Computed values

Electrons in Ag$_{3}$MoO$_{3}$F$_{3}$ in R3, rhombohedral was studied in r²SCAN + spin-orbit coupling, where its Seebeck coefficient S at T = 300 K and doping concentration 1e+18 cm⁻³ equals -606 uV/K, its Seebeck coefficient S at T = 300 K and doping concentration 1e+19 cm⁻³ equals -408 uV/K, its Seebeck coefficient S at T = 300 K and doping concentration 1e+20 cm⁻³ equals -214 uV/K and its Seebeck coefficient S at T = 300 K and doping concentration 1e+21 cm⁻³ equals -50 uV/K.
Electrons in Na3InCl6 in P-31c was studied in HSE06 + spin-orbit coupling, where its Seebeck coefficient S at T = 300 K and doping concentration 1e+18 cm⁻³ equals -448 uV/K, its Seebeck coefficient S at T = 300 K and doping concentration 1e+19 cm⁻³ equals -256 uV/K, its Seebeck coefficient S at T = 300 K and doping concentration 1e+20 cm⁻³ equals -99 uV/K and its Seebeck coefficient S at T = 300 K and doping concentration 1e+21 cm⁻³ equals -15 uV/K.
Within HSE06 + spin-orbit coupling, holes in PtSe$_{4}$ in P2$_{1}$/c, monoclinic is found to have a Seebeck coefficient S at T = 300 K and doping concentration 1e+18 cm⁻³ of -6 uV/K, a Seebeck coefficient S at T = 300 K and doping concentration 1e+19 cm⁻³ of -3 uV/K, a Seebeck coefficient S at T = 300 K and doping concentration 1e+20 cm⁻³ of 25 uV/K and a Seebeck coefficient S at T = 300 K and doping concentration 1e+21 cm⁻³ of 28 uV/K.
Holes in Ge$_{2}$As$_{2}$Se$_{5}$ in P$\bar{3}$m1, trigonal was studied in HSE06 + spin-orbit coupling, where its Seebeck coefficient S at T = 300 K and doping concentration 1e+18 cm⁻³ equals 510 uV/K, its Seebeck coefficient S at T = 300 K and doping concentration 1e+19 cm⁻³ equals 313 uV/K, its Seebeck coefficient S at T = 300 K and doping concentration 1e+20 cm⁻³ equals 128 uV/K and its Seebeck coefficient S at T = 300 K and doping concentration 1e+21 cm⁻³ equals 56 uV/K.
Holes in Cs$_{2}$KAl$_{3}$F$_{12}$ in R$\bar{3}$m, rhombohedral was studied in r²SCAN + spin-orbit coupling (remark: The holes are so heavy that they may hop rather than move in bands, which the calculation assumes), where its Seebeck coefficient S at T = 300 K and doping concentration 1e+18 cm⁻³ equals 868 uV/K, its Seebeck coefficient S at T = 300 K and doping concentration 1e+19 cm⁻³ equals 670 uV/K, its Seebeck coefficient S at T = 300 K and doping concentration 1e+20 cm⁻³ equals 472 uV/K and its Seebeck coefficient S at T = 300 K and doping concentration 1e+21 cm⁻³ equals 273 uV/K.
Electrons in Zn$_{2}$Ti$_{3}$O$_{8}$ in C2/m, monoclinic was studied in HSE06 + spin-orbit coupling, where its Seebeck coefficient S at T = 300 K and doping concentration 1e+18 cm⁻³ equals -560 uV/K, its Seebeck coefficient S at T = 300 K and doping concentration 1e+19 cm⁻³ equals -363 uV/K, its Seebeck coefficient S at T = 300 K and doping concentration 1e+20 cm⁻³ equals -179 uV/K and its Seebeck coefficient S at T = 300 K and doping concentration 1e+21 cm⁻³ equals -59 uV/K.
Electrons in ZnBeSe$_{2}$ in Pmn2$_{1}$, orthorhombic was studied in r²SCAN + spin-orbit coupling, where its Seebeck coefficient S at T = 300 K and doping concentration 1e+18 cm⁻³ equals -306 uV/K, its Seebeck coefficient S at T = 300 K and doping concentration 1e+19 cm⁻³ equals -149 uV/K, its Seebeck coefficient S at T = 300 K and doping concentration 1e+20 cm⁻³ equals -138 uV/K and its Seebeck coefficient S at T = 300 K and doping concentration 1e+21 cm⁻³ equals -63 uV/K.
Within HSE06 + spin-orbit coupling, holes in BaZn(CO$_{3}$)F$_{2}$ in P6$_{3}$/m, hexagonal (remark: The holes are so heavy that they may hop rather than move in bands, which the calculation assumes) is found to have a Seebeck coefficient S at T = 300 K and doping concentration 1e+18 cm⁻³ of 842 uV/K, a Seebeck coefficient S at T = 300 K and doping concentration 1e+19 cm⁻³ of 644 uV/K, a Seebeck coefficient S at T = 300 K and doping concentration 1e+20 cm⁻³ of 445 uV/K and a Seebeck coefficient S at T = 300 K and doping concentration 1e+21 cm⁻³ of 246 uV/K.
Within r²SCAN + spin-orbit coupling, holes in Ti$_{2}$FePtSb$_{2}$ in I$\bar{4}$2d, tetragonal (remark: The undoped crystal's own electrons and holes change the coefficient by 10 μV/K or more up to 10¹⁹ per cm³ at 900 K, and the second set's often at heavier doping and lower temperature too. Those values hang on the gap, and on giving electrons and holes the same relaxation time. HSE06 gives these bands a gap of 1.55 eV) is found to have a Seebeck coefficient S at T = 300 K and doping concentration 1e+18 cm⁻³ of 668 uV/K, a Seebeck coefficient S at T = 300 K and doping concentration 1e+19 cm⁻³ of 472 uV/K, a Seebeck coefficient S at T = 300 K and doping concentration 1e+20 cm⁻³ of 285 uV/K and a Seebeck coefficient S at T = 300 K and doping concentration 1e+21 cm⁻³ of 132 uV/K.
Within HSE06 + spin-orbit coupling, holes in CaAu2SnSe4 in I222 is found to have a Seebeck coefficient S at T = 300 K and doping concentration 1e+18 cm⁻³ of 464 uV/K, a Seebeck coefficient S at T = 300 K and doping concentration 1e+19 cm⁻³ of 269 uV/K, a Seebeck coefficient S at T = 300 K and doping concentration 1e+20 cm⁻³ of 99 uV/K and a Seebeck coefficient S at T = 300 K and doping concentration 1e+21 cm⁻³ of 23 uV/K.
Holes in ZnTa2N4 in Fd-3m was studied in HSE06 + spin-orbit coupling, where its Seebeck coefficient S at T = 300 K and doping concentration 1e+18 cm⁻³ equals 470 uV/K, its Seebeck coefficient S at T = 300 K and doping concentration 1e+19 cm⁻³ equals 277 uV/K, its Seebeck coefficient S at T = 300 K and doping concentration 1e+20 cm⁻³ equals 123 uV/K and its Seebeck coefficient S at T = 300 K and doping concentration 1e+21 cm⁻³ equals 70 uV/K.
Within HSE06 + spin-orbit coupling, holes in BaSi$_{6}$N$_{8}$ in Imm2, orthorhombic is found to have a Seebeck coefficient S at T = 300 K and doping concentration 1e+18 cm⁻³ of 664 uV/K, a Seebeck coefficient S at T = 300 K and doping concentration 1e+19 cm⁻³ of 466 uV/K, a Seebeck coefficient S at T = 300 K and doping concentration 1e+20 cm⁻³ of 272 uV/K and a Seebeck coefficient S at T = 300 K and doping concentration 1e+21 cm⁻³ of 114 uV/K.
Within r²SCAN + spin-orbit coupling, holes in KAuSe$_{2}$ in P4/mbm, tetragonal (remark: The undoped crystal's own electrons and holes change the coefficient by 10 μV/K or more up to 10¹⁹ per cm³ at 900 K, and the second set's often at heavier doping and lower temperature too. Those values, of which some even have their sign reversed, hang on the gap, and on giving electrons and holes the same relaxation time. r2SCAN usually makes a gap too narrow. HSE06 gives these bands a gap of 1.60 eV) is found to have a Seebeck coefficient S at T = 300 K and doping concentration 1e+18 cm⁻³ of 582 uV/K, a Seebeck coefficient S at T = 300 K and doping concentration 1e+19 cm⁻³ of 384 uV/K, a Seebeck coefficient S at T = 300 K and doping concentration 1e+20 cm⁻³ of 194 uV/K and a Seebeck coefficient S at T = 300 K and doping concentration 1e+21 cm⁻³ of 67 uV/K.
Electrons in AgMgGaF$_{6}$ in P$\bar{3}$1c, trigonal was studied in r²SCAN + spin-orbit coupling, where its Seebeck coefficient S at T = 300 K and doping concentration 1e+18 cm⁻³ equals -412 uV/K, its Seebeck coefficient S at T = 300 K and doping concentration 1e+19 cm⁻³ equals -219 uV/K and its Seebeck coefficient S at T = 300 K and doping concentration 1e+20 cm⁻³ equals -70 uV/K.
Holes in Na$_{3}$BS$_{3}$ in C2/c, monoclinic was studied in HSE06 + spin-orbit coupling, where its Seebeck coefficient S at T = 300 K and doping concentration 1e+18 cm⁻³ equals 707 uV/K, its Seebeck coefficient S at T = 300 K and doping concentration 1e+19 cm⁻³ equals 509 uV/K, its Seebeck coefficient S at T = 300 K and doping concentration 1e+20 cm⁻³ equals 313 uV/K and its Seebeck coefficient S at T = 300 K and doping concentration 1e+21 cm⁻³ equals 138 uV/K.
Within r²SCAN + spin-orbit coupling, electrons in Ca2Pd2Ge in Fdd2 (remark: The undoped crystal's own electrons and holes change the coefficient by 10 μV/K or more up to 10²¹ per cm³ at 300 K, up to 10²¹ at 600 K and up to 10²¹ at 900 K, and the second set's often at heavier doping and lower temperature too. Those values hang on the overlap, and on giving electrons and holes the same relaxation time. HSE06 gives these bands no gap) is found to have a Seebeck coefficient S at T = 300 K and doping concentration 1e+18 cm⁻³ of -12 uV/K, a Seebeck coefficient S at T = 300 K and doping concentration 1e+19 cm⁻³ of -12 uV/K, a Seebeck coefficient S at T = 300 K and doping concentration 1e+20 cm⁻³ of -15 uV/K and a Seebeck coefficient S at T = 300 K and doping concentration 1e+21 cm⁻³ of -26 uV/K.
Holes in Ba$_{3}$Ir(CN)$_{3}$ in P6$_{3}$/m, hexagonal was studied in r²SCAN + spin-orbit coupling (remark: The undoped crystal's own electrons and holes change the coefficient by 10 μV/K or more up to 10¹⁸ per cm³ at 600 K and up to 10¹⁹ at 900 K, and the second set's often at heavier doping and lower temperature too. Those values, of which some even have their sign reversed, hang on the gap, and on giving electrons and holes the same relaxation time. r2SCAN usually makes a gap too narrow. HSE06 gives these bands a gap of 1.15 eV), where its Seebeck coefficient S at T = 300 K and doping concentration 1e+18 cm⁻³ equals 684 uV/K, its Seebeck coefficient S at T = 300 K and doping concentration 1e+19 cm⁻³ equals 485 uV/K, its Seebeck coefficient S at T = 300 K and doping concentration 1e+20 cm⁻³ equals 287 uV/K and its Seebeck coefficient S at T = 300 K and doping concentration 1e+21 cm⁻³ equals 91 uV/K.
Electrons in HgGeTe in P3m1, trigonal was studied in HSE06 + spin-orbit coupling, where its Seebeck coefficient S at T = 300 K and doping concentration 1e+18 cm⁻³ equals -6 uV/K, its Seebeck coefficient S at T = 300 K and doping concentration 1e+19 cm⁻³ equals -6 uV/K, its Seebeck coefficient S at T = 300 K and doping concentration 1e+20 cm⁻³ equals -5 uV/K and its Seebeck coefficient S at T = 300 K and doping concentration 1e+21 cm⁻³ equals -4 uV/K.
Electrons in RbBiSiS$_{4}$ in P2$_{1}$/c, monoclinic was studied in HSE06 + spin-orbit coupling, where its Seebeck coefficient S at T = 300 K and doping concentration 1e+18 cm⁻³ equals -545 uV/K, its Seebeck coefficient S at T = 300 K and doping concentration 1e+19 cm⁻³ equals -348 uV/K, its Seebeck coefficient S at T = 300 K and doping concentration 1e+20 cm⁻³ equals -160 uV/K and its Seebeck coefficient S at T = 300 K and doping concentration 1e+21 cm⁻³ equals -25 uV/K.
Electrons in metacinnabar (HgS) was studied in HSE06 + spin-orbit coupling, where its Seebeck coefficient S at T = 300 K and doping concentration 1e+18 cm⁻³ equals -129 uV/K and its Seebeck coefficient S at T = 300 K and doping concentration 1e+19 cm⁻³ equals -44 uV/K.
Within r²SCAN + spin-orbit coupling, holes in AgCuZnSnTe$_{4}$ in I$\bar{4}$, tetragonal (remark: The undoped crystal's own electrons and holes change the coefficient by 10 μV/K or more up to 10²⁰ per cm³ at 300 K, up to 10²⁰ at 600 K and up to 10²⁰ at 900 K, and the second set's often at heavier doping and lower temperature too. Those values, of which some even have their sign reversed, hang on the overlap, and on giving electrons and holes the same relaxation time. r2SCAN can close a real gap. HSE06 gives these bands a gap of 0.24 eV) is found to have a Seebeck coefficient S at T = 300 K and doping concentration 1e+18 cm⁻³ of -16 uV/K, a Seebeck coefficient S at T = 300 K and doping concentration 1e+19 cm⁻³ of -9 uV/K, a Seebeck coefficient S at T = 300 K and doping concentration 1e+20 cm⁻³ of 48 uV/K and a Seebeck coefficient S at T = 300 K and doping concentration 1e+21 cm⁻³ of 33 uV/K.
Electrons in alpha-HoSF was studied in DFT-HSE06, where its Seebeck coefficient S at T = 300 K and doping concentration 1e+18 cm⁻³ equals -378 uV/K, its Seebeck coefficient S at T = 300 K and doping concentration 1e+19 cm⁻³ equals -189 uV/K and its Seebeck coefficient S at T = 300 K and doping concentration 1e+20 cm⁻³ equals -56 uV/K.
Within HSE06 + spin-orbit coupling, electrons in olivine-type Mg$_{2}$SiS$_{4}$ in Pnma, orthorhombic is found to have a Seebeck coefficient S at T = 300 K and doping concentration 1e+18 cm⁻³ of -408 uV/K, a Seebeck coefficient S at T = 300 K and doping concentration 1e+19 cm⁻³ of -216 uV/K, a Seebeck coefficient S at T = 300 K and doping concentration 1e+20 cm⁻³ of -72 uV/K and a Seebeck coefficient S at T = 300 K and doping concentration 1e+21 cm⁻³ of -34 uV/K.
Within r²SCAN + spin-orbit coupling, holes in pyrochlore Y$_{2}$Ti$_{2}$O$_{7}$ in Fd$\bar{3}$m, cubic is found to have a Seebeck coefficient S at T = 300 K and doping concentration 1e+18 cm⁻³ of 706 uV/K, a Seebeck coefficient S at T = 300 K and doping concentration 1e+19 cm⁻³ of 508 uV/K, a Seebeck coefficient S at T = 300 K and doping concentration 1e+20 cm⁻³ of 312 uV/K and a Seebeck coefficient S at T = 300 K and doping concentration 1e+21 cm⁻³ of 135 uV/K.